Calculated properties

At the PET-MAD-S 1.6 (machine-learned potential) level, Sn3Cu2Zn2SiP8 (C2) shows a unit cell volume (32 atoms) of 670.6 Å³ and a volume per atom of 20.96 Å³.